* Cs2InSnF6 (Fm-3m): PBEsol shear modulus 20 GPa, Young's modulus 52 GPa
* Ba2AgGeSi2 (Fmmm): r2SCAN nearest neighbours (Si–Si) 2.38 Å, nearest neighbours (Ge–Si) 2.45 Å, nearest neighbours (Ag–Si) 2.55 Å, nearest neighbours (Ba–Ge) 3.44 Å, nearest neighbours (Ba–Ag) 3.51 Å
* BaAg2AlTe4 (No. 121): r²SCAN+SOC (remark: doubtful: it includes the strain energy of another functional's geometry) energy of formation -0.7 eV/atom
* MnHf3Te8 (No. 166): r²SCAN+rVV10 electrons per atom (filled shells, Mn 3d) 5.5, band centre from the Fermi level (filled shells, Mn 3d) -3.38 eV, electrons per atom (filled shells, Hf 5d) 2.8, electrons per atom (filled shells, Te 5s) 1.8, band centre from the Fermi level (filled shells, Te 5s) -10.97 eV, electrons per atom (filled shells, Te 5p) 4.4
* Ta2NbIr (P42/mmc): PBEsol+DMFT largest lasting moment of a d shell in the paramagnet 0.073 μB, largest instantaneous moment of a d shell 1.712 μB, mass enhancement of the quasiparticles 1.034
* Sr3Ca3As4P2 (No. 189): HSE06 + spin-orbit coupling undoped Seebeck coefficient (300 K) -491 μV/K, undoped Seebeck coefficient (600 K) -309 μV/K, undoped Seebeck coefficient (900 K) -243 μV/K
* SrSb2B4O12 (No. 15): r2SCAN shear modulus 36.2 GPa, Young's modulus 95.0 GPa, Poisson ratio 0.31, density 4.28 g/cm³, hydrostatic bulk modulus 79.0 GPa, universal anisotropy index 5.4
* Pb2ZnO2Cl2 (No. 12): r²SCAN+rVV10 mean electron mass 0.48 m_e
* Ti3Pt3GeSi2 (No. 44): PBEsol lowest optical phonon at the zone centre (negative if imaginary) 100.5 cm⁻¹
* HoMgIn (P-62m): HSE06 undoped Seebeck coefficient (300 K) -12 μV/K, undoped Seebeck coefficient (600 K) -22 μV/K, undoped Seebeck coefficient (900 K) -27 μV/K
* LiCaTmF6 (No. 102), interstitial fluorine, at the defect's most favorable μ limit: r²SCAN with HSE06 band edges formation energy with Fermi level at valence band top (charge +1) 0.29 eV, formation energy with Fermi level at valence band top (charge 0) 1.76 eV, formation energy with Fermi level at valence band top (charge -1) 2.75 eV
* Pt3Hg2 (No. 164): r2SCAN volume 17 Å³/atom